First-principles data

[DFT-LDA] Ta-Nb-V compound TaNb₅V₄ in Amm2: density of states within about 0.4 eV of the Fermi level = 1.502 states/eV per atom
[r2SCAN meta-GGA] titanium(IV) sulfate in R3: mean electron mass = 21.00 m_e
[r2SCAN meta-GGA] La-Y-Co-Sn compound La₂YCoSn in P4/mmm: elastic constant (C11) = 107 GPa, elastic constant (C12) = 32.6 GPa, elastic constant (C13) = 34.6 GPa, elastic constant (C33) = 103 GPa, elastic constant (C44) = 40.1 GPa, elastic constant (C66) = 30.9 GPa
[r2SCAN+U] donpeacorite (MgMnSi₂O₆): electron mass (along a) = 0.45 m_e, electron mass (along c) = 0.48 m_e, electron mass (along b) = 0.49 m_e
[HSE06 hybrid DFT] silver mercury gallium sulfide AgHg₂GaS₄ in I4̄2m: calculated least direct gap = 1.19 eV, calculated band gap with spin-orbit coupling = 1.18 eV, calculated least direct gap with spin-orbit coupling = 1.18 eV
[r2SCAN with HSE06 band edges] lanthanum molybdenum oxide La₂MoO₆ in I4₁/acd, interstitial oxygen, under the most favorable growth conditions for the defect: formation energy with Fermi level at valence band top (charge +1) = 1.21 eV, formation energy with Fermi level at valence band top (charge 0) = 2.17 eV, formation energy with Fermi level at valence band top (charge -1) = 4.92 eV, formation energy with Fermi level at valence band top (charge -2) = 6.55 eV
[r2SCAN + spin-orbit coupling] MgHgSeS in R3m (remark: The undoped crystal's own electrons and holes change the coefficient by 10 μV/K or more up to 10¹⁸ per cm³ at 900 K, and the second set's often at heavier doping and lower temperature too. Those values hang on the gap, and on giving electrons and holes the same relaxation time. r2SCAN usually makes a gap too narrow. HSE06 gives these bands a gap of 1.12 eV): undoped conductivity over relaxation time (600 K) = 0.0042 ×10¹⁸ per Ω m s, undoped conductivity over relaxation time (900 K) = 0.075 ×10¹⁸ per Ω m s
[r2SCAN meta-GGA] strontium platinum silicide SrPt₃Si₂ in P6₃/mmc: volume = 19 Å³/atom
[r2SCAN+D3(BJ)] MnRhO4 in P21 (remark: doubtful): energy of formation = -1.3 eV/atom
[r2SCAN meta-GGA] yttrium iron carbide Y₂FeC₂ in C2/m, (001)-oriented surface, 5.6 Å thick layer (remark: doubtful: the cell isn't fully relaxed): surface energy = 1.8 J/m2
[r2SCAN meta-GGA] NaNdTiO4 in P4/nmm: bulk over shear modulus = 2.19, longitudinal sound speed = 6.27 km/s, transverse sound speed = 3.34 km/s, mean sound speed = 3.74 km/s, Debye temperature = 474 K, minimum lattice thermal conductivity = 1.3 W/(m K)
[r2SCAN+U] Ba2V3O9 in P21: shear modulus = 30.6 GPa, Young's modulus = 77.3 GPa, Poisson ratio = 0.26, density = 4.54 g/cm³, hydrostatic bulk modulus = 48.4 GPa, universal anisotropy index = 1.2
[r2SCAN meta-GGA] magnesium tantalum nitride Mg₂TaN₃ in Cmc2₁: electronic permittivity by r2SCAN = 4.89
[PET-OMat-S (machine-learned potential)] zirconium carbosulfide MAX phase in P6₃/mmc, (101̄0) in-plane biaxial strain of -3%: energy relative to the unstrained cell = 31.34 meV/atom, mean in-plane stress, positive in tension = -10.92 GPa
[PBEsol+SOC] calcium rhodium zinc oxide Ca₂RhZnO₆ in C2/m: net moment = 0.3 μB/atom
[r2SCAN meta-GGA] potassium rubidium magnesium antimonide KRbMg₂Sb₂ in P4mm: calculated band gap = 1.6 eV